r²SCAN run on orthorhombic La(CO3)(OH) in P212121 finished: Cv (T = 50 K) = 21.7 J/(mol K), Cv (T = 100 K) = 53.9 J/(mol K), Cv (T = 200 K) = 88.9 J/(mol K), Cv (T = 298 K) = 108.5 J/(mol K), Cv (T = 600 K) = 140.7 J/(mol K), Cv (T = 1000 K) = 156.1 J/(mol K)